Calculated properties

compound; symmetry; method; result
SrZnAsBr; R-3m; r2SCAN+rVV10; "Vzz at the Br nucleus 0.86 ×10²¹ V/m²; asymmetry parameter η of the Br EFG tensor 0.00; magnitude of e²qQ/h at the Br site 6.39 MHz; highest Br NQR frequency 3.20 MHz"
Ba2Au4GeSb3; P-4m2, #115; r2SCAN+rVV10; "Vzz at the Ba nucleus 1.09 ×10²¹ V/m²; asymmetry parameter η of the Ba EFG tensor 0.92; magnitude of e²qQ/h at the Ba site 6.20 MHz; highest Ba NQR frequency 3.51 MHz; Vzz at the Ge nucleus -11.3 ×10²¹ V/m²; asymmetry parameter η of the Ge EFG tensor 0.00"
In5Ga5Bi; P-6m2, #187; DFT-r2SCAN; "Vzz at the Bi nucleus 14.7 ×10²¹ V/m²; asymmetry parameter η of the Bi EFG tensor 0.00; magnitude of e²qQ/h at the Bi site 150 MHz; highest Bi NQR frequency 25.0 MHz"
La2RuAgN; P4/mmm, #123; DFT-r2SCAN; "Vzz at the La nucleus -19.5 ×10²¹ V/m²; asymmetry parameter η of the La EFG tensor 0.57; magnitude of e²qQ/h at the La site 97.2 MHz; highest La NQR frequency 20.1 MHz; Vzz at the Ru nucleus -17.1 ×10²¹ V/m²; asymmetry parameter η of the Ru EFG tensor 0.00"
MgPtSc2O6; R-3, #148; DFT-r2SCAN; "Vzz at the Mg nucleus 0.52 ×10²¹ V/m²; asymmetry parameter η of the Mg EFG tensor 0.00; magnitude of e²qQ/h at the Mg site 2.51 MHz; highest Mg NQR frequency 0.754 MHz; Vzz at the Sc nucleus 6.16 ×10²¹ V/m²; asymmetry parameter η of the Sc EFG tensor 0.00"
LaY3O6; Ia-3; DFT-r2SCAN; "Vzz at the La nucleus 25.9 ×10²¹ V/m²; asymmetry parameter η of the La EFG tensor 0.00; magnitude of e²qQ/h at the La site 129 MHz; highest La NQR frequency 27.7 MHz; Vzz at the Y nucleus -4.96 ×10²¹ V/m²; asymmetry parameter η of the Y EFG tensor 0.35"
Pt2AlSi; P4mm, #99; DFT-r2SCAN; "Vzz at the Al nucleus -2.46 ×10²¹ V/m²; asymmetry parameter η of the Al EFG tensor 0.00; magnitude of e²qQ/h at the Al site 8.71 MHz; highest Al NQR frequency 2.61 MHz; Vzz at the Si nucleus -2.61 ×10²¹ V/m²; asymmetry parameter η of the Si EFG tensor 0.00"
Tl2NpI2Cl4; I4/mmm, #139; r2SCAN+U; "Vzz at the Tl nucleus 10.2 ×10²¹ V/m²; asymmetry parameter η of the Tl EFG tensor 0.00; Vzz at the I nucleus 4.05 ×10²¹ V/m²; asymmetry parameter η of the I EFG tensor 0.00; magnitude of e²qQ/h at the I site 67.4 MHz; highest I NQR frequency 20.2 MHz"
C10H16ClCuN4S2; C2/c, #15; r2SCAN+rVV10; "Vzz at the Cu nucleus 8.93 ×10²¹ V/m²; asymmetry parameter η of the Cu EFG tensor 0.28; magnitude of e²qQ/h at the Cu site 47.5 MHz; highest Cu NQR frequency 24.1 MHz; Vzz at the S nucleus 21.9 ×10²¹ V/m²; asymmetry parameter η of the S EFG tensor 0.47"
NaCuH3; P-1, #2; DFT-r2SCAN; "Vzz at the Cu nucleus -6.44 ×10²¹ V/m²; asymmetry parameter η of the Cu EFG tensor 0.03; magnitude of e²qQ/h at the Cu site 34.2 MHz; highest Cu NQR frequency 17.1 MHz"
Sc4Sb2N; I4/mmm; DFT-r2SCAN; "Vzz at the Sb nucleus -3.02 ×10²¹ V/m²; asymmetry parameter η of the Sb EFG tensor 0.00; magnitude of e²qQ/h at the Sb site 39.7 MHz; highest Sb NQR frequency 11.9 MHz; Vzz at the N nucleus 2.65 ×10²¹ V/m²; asymmetry parameter η of the N EFG tensor 0.00"
C17H14NOP; P-1, #2; r2SCAN+rVV10; "Vzz at the P nucleus -13.1 ×10²¹ V/m²; asymmetry parameter η of the P EFG tensor 0.16; Vzz at the O nucleus -12.5 ×10²¹ V/m²; asymmetry parameter η of the O EFG tensor 0.79; magnitude of e²qQ/h at the O site 7.71 MHz; highest O NQR frequency 2.11 MHz"
RbCuCl2; R-3m; r2SCAN+rVV10; "Vzz at the Rb nucleus 2.29 ×10²¹ V/m²; asymmetry parameter η of the Rb EFG tensor 0.00; magnitude of e²qQ/h at the Rb site 7.39 MHz; highest Rb NQR frequency 3.70 MHz; Vzz at the Cu nucleus -8.70 ×10²¹ V/m²; asymmetry parameter η of the Cu EFG tensor 0.00"
Zn5In; C2/m, #12; DFT-r2SCAN; "Vzz at the In nucleus 19.8 ×10²¹ V/m²; asymmetry parameter η of the In EFG tensor 0.15; magnitude of e²qQ/h at the In site 370 MHz; highest In NQR frequency 61.5 MHz"
LiY4Ru3; P4/mmm; DFT-r2SCAN; "Vzz at the Li nucleus 0.01 ×10²¹ V/m²; Vzz at the Y nucleus 3.69 ×10²¹ V/m²; asymmetry parameter η of the Y EFG tensor 0.86"
BaAgInSe3; P21/m, #11; r2SCAN+rVV10; "Vzz at the Ag nucleus -0.87 ×10²¹ V/m²; asymmetry parameter η of the Ag EFG tensor 0.65; Vzz at the Ba nucleus 3.73 ×10²¹ V/m²; asymmetry parameter η of the Ba EFG tensor 0.44; magnitude of e²qQ/h at the Ba site 21.3 MHz; highest Ba NQR frequency 11.0 MHz"
Zr5Rh6In; Immm, #71; DFT-r2SCAN; "Vzz at the In nucleus -3.71 ×10²¹ V/m²; asymmetry parameter η of the In EFG tensor 0.18; magnitude of e²qQ/h at the In site 69.3 MHz; highest In NQR frequency 11.5 MHz"
BaSrBiAt; R3m, #160; r2SCAN+rVV10; "Vzz at the Ba nucleus 3.14 ×10²¹ V/m²; asymmetry parameter η of the Ba EFG tensor 0.00; magnitude of e²qQ/h at the Ba site 17.9 MHz; highest Ba NQR frequency 8.96 MHz; Vzz at the Sr nucleus 3.37 ×10²¹ V/m²; asymmetry parameter η of the Sr EFG tensor 0.00"
Y6Au2S; P21/c, #14; DFT-r2SCAN; "Vzz at the S nucleus 0.87 ×10²¹ V/m²; asymmetry parameter η of the S EFG tensor 0.99; magnitude of e²qQ/h at the S site 1.47 MHz; highest S NQR frequency 0.845 MHz"
Y5Fe2Ag; I4/mcm, #140; DFT-r2SCAN; "Vzz at the Fe nucleus -4.03 ×10²¹ V/m²; asymmetry parameter η of the Fe EFG tensor 0.73; Vzz at the Ag nucleus 5.42 ×10²¹ V/m²; asymmetry parameter η of the Ag EFG tensor 0.01"
C4H8Cl3GaO; P21/m, #11; r2SCAN+rVV10; "Vzz at the Ga nucleus 6.37 ×10²¹ V/m²; asymmetry parameter η of the Ga EFG tensor 0.17; magnitude of e²qQ/h at the Ga site 26.3 MHz; highest Ga NQR frequency 13.2 MHz; Vzz at the O nucleus -18.7 ×10²¹ V/m²; asymmetry parameter η of the O EFG tensor 0.50"
Ba(VO)2(HSeO3)2(SeO3)2; P21/c, #14; r2SCAN+U; "Vzz at the Ba nucleus -8.82 ×10²¹ V/m²; asymmetry parameter η of the Ba EFG tensor 0.74; magnitude of e²qQ/h at the Ba site 50.3 MHz; highest Ba NQR frequency 27.4 MHz; Vzz at the V nucleus 4.60 ×10²¹ V/m²; asymmetry parameter η of the V EFG tensor 0.10"
V6Cr5Ga; Immm, #71; DFT-r2SCAN; "Vzz at the Ga nucleus 1.19 ×10²¹ V/m²; asymmetry parameter η of the Ga EFG tensor 0.33; magnitude of e²qQ/h at the Ga site 4.91 MHz; highest Ga NQR frequency 2.50 MHz"
MgAu8Al2; C2/m, #12; DFT-r2SCAN; "Vzz at the Mg nucleus -0.84 ×10²¹ V/m²; asymmetry parameter η of the Mg EFG tensor 0.04; magnitude of e²qQ/h at the Mg site 4.03 MHz; highest Mg NQR frequency 1.21 MHz; Vzz at the Al nucleus 1.56 ×10²¹ V/m²; asymmetry parameter η of the Al EFG tensor 0.29"
Y2V4Al3C3; C2/c; DFT-r2SCAN; "Vzz at the Y nucleus 2.89 ×10²¹ V/m²; asymmetry parameter η of the Y EFG tensor 0.88"
Zr3Ir2PdZn3; P-62m, #189; DFT-r2SCAN; "Vzz at the Zr nucleus 6.23 ×10²¹ V/m²; asymmetry parameter η of the Zr EFG tensor 0.33; magnitude of e²qQ/h at the Zr site 26.5 MHz; highest Zr NQR frequency 7.79 MHz; Vzz at the Pd nucleus 2.68 ×10²¹ V/m²; asymmetry parameter η of the Pd EFG tensor 0.00"
Ta2V3Mn; R-3m, #166; DFT-r2SCAN; "Vzz at the Ta nucleus -7.93 ×10²¹ V/m²; asymmetry parameter η of the Ta EFG tensor 0.00; magnitude of e²qQ/h at the Ta site 608 MHz; highest Ta NQR frequency 130 MHz; Vzz at the V nucleus -0.79 ×10²¹ V/m²; asymmetry parameter η of the V EFG tensor 0.19"
Sr2CaWO6; C2/m, #12; DFT-r2SCAN; "Vzz at the Sr nucleus -5.10 ×10²¹ V/m²; asymmetry parameter η of the Sr EFG tensor 0.61; magnitude of e²qQ/h at the Sr site 37.6 MHz; highest Sr NQR frequency 6.07 MHz; Vzz at the Ca nucleus -1.37 ×10²¹ V/m²; asymmetry parameter η of the Ca EFG tensor 0.07"
Ba2Sr3Mg2; Cmmm, #65; DFT-r2SCAN; "Vzz at the Ba nucleus 1.39 ×10²¹ V/m²; asymmetry parameter η of the Ba EFG tensor 0.58; magnitude of e²qQ/h at the Ba site 7.91 MHz; highest Ba NQR frequency 4.17 MHz; Vzz at the Mg nucleus 0.24 ×10²¹ V/m²; asymmetry parameter η of the Mg EFG tensor 0.27"
Fe(SeO3)F; P21/c; r2SCAN+U; "Vzz at the Fe nucleus 1.43 ×10²¹ V/m²; asymmetry parameter η of the Fe EFG tensor 0.53; Vzz at the Se nucleus -35.3 ×10²¹ V/m²; asymmetry parameter η of the Se EFG tensor 0.23; Vzz at the F nucleus 6.60 ×10²¹ V/m²; asymmetry parameter η of the F EFG tensor 0.68"
AgAl3; P2/c, #13; DFT-r2SCAN; "Vzz at the Ag nucleus -0.85 ×10²¹ V/m²; asymmetry parameter η of the Ag EFG tensor 0.10"
WNi6Sb; Pmm2; DFT-r2SCAN; "Vzz at the W nucleus 10.2 ×10²¹ V/m²; asymmetry parameter η of the W EFG tensor 0.04; Vzz at the Sb nucleus 1.38 ×10²¹ V/m²; asymmetry parameter η of the Sb EFG tensor 0.95; magnitude of e²qQ/h at the Sb site 18.2 MHz; highest Sb NQR frequency 4.85 MHz"